First-principles data

Task: estimate the r2SCAN+rVV10 result for C4H14N12O2 in P21/c.
Answer: Vzz at the O nucleus -12.4 ×10²¹ V/m², EFG asymmetry (O) 0.86, absolute value of the nuclear quadrupole coupling constant of oxygen 7.69 MHz and highest-frequency O NQR line 2.08 MHz